DFT results

With HSE06+D3(BJ), we obtain for Cd5HgS4Se2 (#5) (remark: doubtful: it includes the strain energy of another functional's geometry) a ΔE_mix vs. C2 Hg3S2Se and C2 Cd3S2Se of 7.665 meV/atom.